- Ba2BiRuO6 (P6_3/mmc): r2SCAN shifted to the HSE06 gap computed absorption onset energy minus bandgap 0.24 eV, direct absorption onset at α = 10 μm⁻¹ 2.40 eV, α_direct at λ = 589 nm 4.3 per μm, ideal solar cell efficiency for a 0.5 μm thick absorber with direct absorption only 20.4 %